DFT results

Task: estimate the DFT (PBEsol) result for ZrW2HfC4 (space group C2/m).
Answer: unit cell volume 178.8 Å³ and number of formula units Z 2

Q: What does MS2 give for In3CuP2Te2 (space group #115)?
A: The cell volume V is 220.2 Å³ and the number of atoms in the cell is 8.

Task: estimate the DFT (PBEsol) result for Sc2Hf5ZrN2 (space group Amm2).
Answer: volume of the unit cell 360.3 Å³ and number of formula units Z 2

Q: What does HISS+SOC give for Hg4Se3Te (space group #160)?
A: The unit cell volume (hexagonal axes) is 718.2 Å³ and the number of formula units Z is 3.

Task: estimate the HSE06 hybrid DFT result for Cd2Ge2P3As (space group #5).
Answer: unit cell volume 370.6 Å³, number of atoms in the cell 16 and volume per atom 23.16 Å³

Q: What does r2SCAN meta-GGA give for Al4Ga3InSbAs7 (space group #1)?
A: The volume of the unit cell (16 atoms) is 388.6 Å³ and the volume per atom is 24.29 Å³.

Q: What does DFT (PBEsol) give for Nb3MoSi2Ge2 (space group Pmm2)?
A: The cell volume (Z = 1) is 126.9 Å³.

Q: What does DFT (PBEsol) give for W2VHfO10 (space group #8)?
A: The cell volume V is 370.8 Å³, the number of atoms in the cell is 28 and the volume per atom is 13.24 Å³.

Task: estimate the HSE06 hybrid DFT result for Ti3O3N2 (space group #63).
Answer: unit cell volume (32 atoms) 362.2 Å³

Task: estimate the r2SCAN+U result for MnCuO2 (space group #15).
Answer: unit cell volume 185.8 Å³, number of formula units Z 4 and volume per atom 11.61 Å³

Task: estimate the r2SCAN meta-GGA result for TaLaRa2O6 (space group #166).
Answer: cell volume V (hexagonal axes) 1088 Å³ and number of atoms in the cell 60

Task: estimate the r2SCAN+rVV10 result for Nb2SrSe4 (space group #57).
Answer: unit-cell volume (28 atoms) 665.3 Å³

Q: What does r2SCAN meta-GGA give for SiSe2 (space group I-42d)?
A: The unit cell volume is 317.5 Å³, the number of atoms in the cell is 12 and the volume per atom is 26.46 Å³.

Q: What does DFT-LDA give for NaMoS3 (space group Pm-3m)?
A: The unit-cell volume (Z = 1) is 101.1 Å³.

Task: estimate the MACE-MPA-0 (machine-learned potential) result for BaSrTi2O6 (BST 50/50) (space group #8).
Answer: conventional cell volume (20 atoms) 258.0 Å³

Task: estimate the DFT (PBEsol) result for Rh4Bi4Se3S (space group R3).
Answer: volume of the unit cell (hexagonal axes) 729.5 Å³ and number of atoms in the cell 36

Q: What does r2SCAN meta-GGA give for MoRePAs3 (space group #8)?
A: The unit cell volume (12 atoms) is 194.2 Å³ and the volume per atom is 16.19 Å³.

Q: What does r2SCAN+SOC give for HgIn2LaSi (space group #107)?
A: The cell volume V is 245.9 Å³, the number of formula units Z is 2 and the volume per atom is 24.59 Å³.

Q: What does PET-OMat-S (machine-learned potential) give for SrAu2SnS4 (space group I222)?
A: The unit-cell volume (16 atoms) is 430.5 Å³ and the volume per atom is 26.91 Å³.

Task: estimate the PET-OMat-S (machine-learned potential) result for aragonite CaCO3 (space group Pnma).
Answer: cell volume 234.6 Å³, number of formula units Z 4 and volume per atom 11.73 Å³

Task: estimate the DFT (PBEsol) result for In3As2Sb (space group #119).
Answer: volume of the unit cell (12 atoms) 360.8 Å³

Task: estimate the PET-MAD-S 1.6 (machine-learned potential) result for Al2ZnAgCa (space group #44).
Answer: cell volume 198.7 Å³, number of atoms in the cell 10 and volume per atom 19.87 Å³

Task: estimate the DFT (PBEsol) result for CuMnF4 (space group #65).
Answer: unit-cell volume 141.9 Å³ and number of atoms in the cell 12

Task: estimate the PBE+D3(BJ) result for SnPbBa2F8 (space group #99).
Answer: unit cell volume 214.0 Å³ and number of formula units Z 1

Task: estimate the PBE+D3(BJ) result for MoTaSe4 (space group #8).
Answer: unit cell volume (Z = 2) 242.8 Å³ and volume per atom 20.24 Å³

Q: What does r2SCAN+rVV10 give for NaSbSe2 (space group P41212)?
A: The unit cell volume (16 atoms) is 415.0 Å³ and the volume per atom is 25.94 Å³.

Task: estimate the PBEsol+U result for delafossite copper scandium oxide (space group #166).
Answer: unit-cell volume (hexagonal axes, Z = 3) 151.9 Å³ and volume per atom 12.66 Å³

Task: estimate the r2SCAN+D4 result for BiGaCdSe (space group #156).
Answer: unit cell volume 120.2 Å³ and number of atoms in the cell 4

Task: estimate the DFT (PBE) result for Al3Y2BN6 (space group #156).
Answer: cell volume V 147.7 Å³ and number of formula units Z 1

Task: estimate the r2SCAN meta-GGA result for NiRu2Lu3 (space group #123).
Answer: unit-cell volume (6 atoms) 107.9 Å³ and volume per atom 17.98 Å³

Task: estimate the r2SCAN meta-GGA result for NbSn (space group P213).
Answer: unit cell volume (Z = 4) 161.5 Å³

Q: What does PET-OMat-S (machine-learned potential) give for NiPt2Rh3Fe2 (space group #38)?
A: The volume of the unit cell (16 atoms) is 217.6 Å³.